Compound	Space group	Case	Theory	Result
Nb-Ag-Ga compound NbAgGa₂	P4/mmm, #123	-	PBEsol+DMFT	largest lasting moment of a d shell in the paramagnet 0.071 μB; largest instantaneous moment of a d shell 1.735 μB; mass enhancement of the quasiparticles 1.085
tetragonal chromium monoboride	-	at p = 5 GPa	PBEsol+DMFT	largest lasting moment of a d shell in the paramagnet 0.170 μB; largest instantaneous moment of a d shell 1.860 μB; mass enhancement of the quasiparticles 1.230
Co-Pd-Ni compound CoPdNi₄	Cmmm, #65	+1.5% (001) biaxial strain	PBEsol+DMFT	largest lasting moment of a d shell in the paramagnet 1.676 μB; largest instantaneous moment of a d shell 1.900 μB
FeB2	R-3m	-	PBEsol+DMFT	largest lasting moment of a d shell in the paramagnet 0.265 μB; largest instantaneous moment of a d shell 1.700 μB; mass enhancement of the quasiparticles 1.350
magnesium vanadium oxide (Mg₅VO₆)	C2/m, #12	-	PBEsol+DMFT	largest lasting moment of a d shell in the paramagnet 2.922 μB; largest instantaneous moment of a d shell 2.994 μB